Computed values

crystal, space group, case, functional, remark, result
Sr2AlSiP, "P2_1/m, monoclinic", positive charge carriers (holes), HSE06 + spin-orbit coupling, -, (S²σ/τ)_max at T = 300 K 5.6 ×10¹⁰ W/(m K² s); (S²σ/τ)_max at T = 600 K 15 ×10¹⁰ W/(m K² s); (S²σ/τ)_max at T = 900 K 24 ×10¹⁰ W/(m K² s)
Cu2CdSiTe2S2, "Fmm2, orthorhombic", n-type carriers, HSE06 + spin-orbit coupling, -, (S²σ/τ)_max at T = 300 K 3.6 ×10¹⁰ W/(m K² s); (S²σ/τ)_max at T = 600 K 11 ×10¹⁰ W/(m K² s); (S²σ/τ)_max at T = 900 K 22 ×10¹⁰ W/(m K² s)
BaZn(CO3)F2, "P6_3/m, hexagonal", n-type carriers, HSE06 + spin-orbit coupling, -, maximum power factor divided by relaxation time at 600 K with a Seebeck coefficient magnitude of at least 100 μV/K 8.5 ×10¹⁰ W/(m K² s); maximum power factor divided by relaxation time at 900 K with a Seebeck coefficient magnitude of at least 100 μV/K 18 ×10¹⁰ W/(m K² s)
spinel Y2MgS4, "Fd-3m, cubic", positive charge carriers (holes), r2SCAN + spin-orbit coupling, -, maximum power factor divided by relaxation time at 300 K with a Seebeck coefficient magnitude of at least 100 μV/K 13 ×10¹⁰ W/(m K² s)
CaSn4Te5, "I4/mmm, tetragonal", positive charge carriers (holes), r2SCAN + spin-orbit coupling, "The undoped crystal's own electrons and holes change the coefficient by 10 μV/K or more up to 10¹⁹ per cm³ at 600 K and up to 10¹⁹ at 900 K, and the second set's often at heavier doping and lower temperature too. Those values hang on the gap, and on giving electrons and holes the same relaxation time. r2SCAN usually makes a gap too narrow. HSE06 gives these bands a gap of 0.32 eV", (S²σ/τ)_max at T = 300 K 16 ×10¹⁰ W/(m K² s); (S²σ/τ)_max at T = 600 K 43 ×10¹⁰ W/(m K² s); (S²σ/τ)_max at T = 900 K 72 ×10¹⁰ W/(m K² s)
Tl2BeF4, Pnma, electrons, r2SCAN + spin-orbit coupling, -, (S²σ/τ)_max at T = 300 K 7.8 ×10¹⁰ W/(m K² s); (S²σ/τ)_max at T = 600 K 22 ×10¹⁰ W/(m K² s); (S²σ/τ)_max at T = 900 K 33 ×10¹⁰ W/(m K² s)
LiSmGe, "P-62m, hexagonal", positive charge carriers (holes), r2SCAN + spin-orbit coupling, "The undoped crystal's own electrons and holes change the coefficient by 10 μV/K or more up to 10²⁰ per cm³ at 300 K, up to 10²⁰ at 600 K and up to 10²¹ at 900 K, and the second set's often at heavier doping and lower temperature too. Those values, of which some even have their sign reversed, hang on the overlap, and on giving electrons and holes the same relaxation time. r2SCAN can close a real gap. In the DFT code and without spin-orbit coupling, HSE06 gives these bands no gap", maximum power factor divided by relaxation time at 600 K with a Seebeck coefficient magnitude of at least 100 μV/K 31 ×10¹⁰ W/(m K² s)
chalcopyrite CuGaS2, -, n-type carriers, HSE06 + spin-orbit coupling, -, (S²σ/τ)_max at T = 300 K 1.8 ×10¹⁰ W/(m K² s); (S²σ/τ)_max at T = 600 K 4.8 ×10¹⁰ W/(m K² s); (S²σ/τ)_max at T = 900 K 8.5 ×10¹⁰ W/(m K² s)